Computed values

When rhombohedral HgGaSbTe [R3m] is calculated with hybrid DFT (HSE06), the magnetic moment is 0.00 μB/formula unit. When tetragonal CrNbCN [P4/mmm] is calculated with DFT (PBE) (remark: not the ground state), the total magnetic moment is 2.53 μB/formula unit. When orthorhombic SrReO3 [Cmc21] is calculated with DFT (r2SCAN), the magnetic moment per formula unit is 3.0 μB. When triclinic Sr2Sc2FeO6 [P1] is calculated with PBE+U, the net magnetic moment is 0.00 μB/formula unit. We ran DFT (r2SCAN) on monoclinic Nb8C [P21] and found that its total spin moment is 0.00 μB per formula unit. We ran HSEsol on Rb2CuInBr6 [P21] and found that its total magnetic moment is 0.00 μB per formula unit. When cubic CrN2 [Fd-3m] is calculated with DFT (r2SCAN) (remark: the magnetic order is undecided), the net moment per formula unit is 0.01 μB. When monoclinic Sc4Fe5Co3 [P2] is calculated with DFT (PBE), the magnetic moment is 11.87 μB per formula unit. When hexagonal K3Sb is calculated with r2SCAN+rVV10, the magnetic moment per formula unit is 0.00 μB. When BaAg2F6 [C2/c] is calculated with DFT (r2SCAN), the net magnetic moment is 0.00 μB per formula unit. We ran RPBE on cubic perovskite TlNiF3 [Pm-3m] and found that its total magnetic moment per formula unit is 0.00 μB. We ran r2SCAN+rVV10 on Cs2PdCl6 [Fm-3m] and found that its magnetic moment per formula unit is 0.00 μB. When rhombohedral InSnTe2 [R-3m] is calculated with r2SCAN+rVV10, the net magnetic moment is 0.00 μB per formula unit. We ran DFT (r2SCAN) on RbGdO2 [R-3m] and found that its net moment is 0.00 μB/formula unit. We ran DFT (r2SCAN) on rhombohedral Cr2Ti3Hf2N7 [R3m] (remark: another spin order may be lower) and found that its magnetic moment is 4.32 μB/formula unit. When trigonal CaBePH [P3m1] is calculated with hybrid DFT (HSE06), the magnetic moment per formula unit is 0.00 μB. When ZnC2O4·2H2O [C2/c] is calculated with DFT (r2SCAN), the total spin moment per formula unit is 0.00 μB. We ran DFT (r2SCAN) on trigonal GeV2C2Sn [P3m1] (remark: another spin order may be lower) and found that its magnetic moment is 3.70 μB/formula unit. We ran r2SCAN0 on monoclinic Sc8Si7O24(AsO4) [Cm] (remark: the magnetic order is undecided) and found that its total magnetic moment is 1.00 μB per formula unit. When tetragonal Rh2TaIn [I4/mmm] is calculated with DFT (r2SCAN), the total magnetic moment per formula unit is 0.00 μB. When triclinic C17H17O2N [P-1] is calculated with r2SCAN+D4, the magnetic moment is 0.00 μB/formula unit. When ZrCo3 [Pm-3m] is calculated with DFT (PBEsol) (remark: another spin order may be lower), the net moment is 2.65 μB/formula unit. When half-Heusler HfIrBi [F-43m] is calculated with r2SCAN+rVV10, the magnetic moment is 0.00 μB/formula unit. We ran DFT (PBEsol) on trigonal Ru2Co [P-3m1] (remark: other calculations of this phase find no net moment) and found that its total magnetic moment per formula unit is 1.26 μB. When Co10Te3 [P63/mmc] is calculated with DFT (r2SCAN), the magnetic moment is 19.95 μB/formula unit. When rhombohedral BaCe(CO3)2F [R-3m] is calculated with r2SCAN+U, the total magnetic moment per formula unit is 1.00 μB. We ran DFT (r2SCAN) on cubic U4Os7Be6 [Im-3m] and found that its total spin moment is 3.59 μB/formula unit. We ran HLE17 on trigonal Fe7GaAl4 [P-3m1] and found that its total magnetic moment per formula unit is 16.65 Bohr magnetons. When orthorhombic HfZr2O5Te [Pmmn] is calculated with DFT (r2SCAN), the total spin moment is 0.00 μB/formula unit. We ran r2SCAN+U on monoclinic CrP3O9 [P21/c] and found that its total spin moment is 0.00 μB/formula unit. When orthorhombic VF2 [Pbcn] is calculated with r2SCAN+U+rVV10, the magnetic moment per formula unit is 0.00 μB. We ran DFT (PBEsol) on FeIrPdMn [I-4m2] and found that its net moment is 0.01 μB/formula unit.